Task: estimate the PET-OMat-S (machine-learned potential) result for MnFe₂Ga₃ (Cmmm, #65).
Answer: unit-cell volume 156.4 Å³ and number of formula units Z 2

Task: estimate the PBEsol result for Cd₇S₅Se₂ (I-4m2, #119).
Answer: unit-cell volume (28 atoms) 720.9 Å³ and volume per atom 25.75 Å³

Task: estimate the MACE-MPA-0 (machine-learned potential) result for Y₄O₃ (I4/mmm, #139).
Answer: unit-cell volume (14 atoms) 230.7 Å³ and volume per atom 16.48 Å³

Q: What does r2SCAN give for Pd₃Cu₂In (Cmmm, #65)?
A: The unit-cell volume is 349.2 Å³, the number of atoms in the cell is 24 and the volume per atom is 14.55 Å³.

Task: estimate the MACE-MPA-0 (machine-learned potential) result for YScIn2N4 (Cmmm).
Answer: unit-cell volume 209.0 Å³ and number of formula units Z 2

Q: What does r2SCAN give for Mg2IrIn (P63/mmc)?
A: The unit-cell volume (Z = 2) is 153.4 Å³ and the volume per atom is 19.18 Å³.

Q: What does r2SCAN give for Tc₂Co₃Al (Cmmm, #65)?
A: The unit-cell volume is 151.3 Å³ and the number of formula units Z is 2.

Q: What does r2SCAN give for ScCu₃Al₂O₆ (P-3m1, #164)?
A: The unit-cell volume (12 atoms) is 129.9 Å³.

Q: What does PBEsol give for Li₂BaTiO₄ (I-42m, #121)?
A: The unit-cell volume is 208.3 Å³ and the number of formula units Z is 2.

Q: What does r²SCAN+rVV10 give for Cs₂Se₂ (Immm, #71)?
A: The unit-cell volume (Z = 2) is 376.2 Å³.

Task: estimate the r2SCAN result for AuO (C2/c).
Answer: unit-cell volume (Z = 8) 256.6 Å³ and volume per atom 16.04 Å³

Task: estimate the r2SCAN result for Li₂PtGa (F-43m, #216).
Answer: unit-cell volume 217.4 Å³ and number of atoms in the cell 16